| formula | symmetry | case | theory | remark | result |
|---|---|---|---|---|---|
| Ba2Mg3F10 | C2/m | Li on Mg's site, site 4i at 0.32 0 0.98 | r²SCAN with HSE06 band edges | further charges may be stable | unpaired electron count at charge 0 1; unpaired electron count at charge -1 0.00 |
| tetragonal Au₄Pt₂La | I4/mmm, No. 139 | - | r²SCAN | - | principal component of the electric field gradient at the lanthanum site 2.10 ×10²¹ V/m²; asymmetry parameter η of the La EFG tensor 0.00; La quadrupolar coupling constant CQ (absolute value) 10.5 MHz; highest pure quadrupole resonance frequency of lanthanum 2.25 MHz |
| trigonal Al₂YSc₃N₆ | P-3m1, No. 164 | - | GGA-PBEsol | - | shear modulus (VRH average) 139.3 GPa; E_VRH 343.0 GPa; elastic modulus C11 405.6 GPa; elastic modulus C12 128.7 GPa; elastic modulus C13 97.40 GPa; elastic modulus C33 458.1 GPa |
| trigonal Cu₂DyTbO₄ | P-3m1, No. 164 | - | r²SCAN | - | Cu–O nearest-neighbor distance 1.81 Å; Dy–O nearest-neighbor distance 2.29 Å; Tb–O nearest-neighbor distance 2.29 Å |
| Rb2HgSnBr6 | R-3 | - | r²SCAN+rVV10 | - | ⟨V_Bader⟩(Rb) 31.4 Å3; ⟨V_Bader⟩(Hg) 21.1 Å3; ⟨V_Bader⟩(Sn) 21.8 Å3; ⟨V_Bader⟩(Br) 40.3 Å3 |
| tetragonal AuTa | P4/mmm, No. 123 | - | r²SCAN+SOC | - | computed energy band gap 0.00 eV |
| tetragonal NiRbCsH₄ | I-4m2, No. 119 | - | r²SCAN | - | cell volume per atom 21.6 Å^3/atom |
| SbScO3 | R3m | - | HSE | - | formation enthalpy -2.49 eV/atom |